First-principles data

With r2SCAN+rVV10, we obtain for lead tetrafluoride [I4/mmm] a depth of the monolayer conduction band minimum below the vacuum level of 7.54 eV, an out-of-plane distance between a layer's outermost nuclei of 3.90 Å, a layer strain upon isolation from the bulk of 0.9 %, an interlayer d-spacing of the bulk of 3.86 Å and a shortest interlayer contact of 2.85 Å.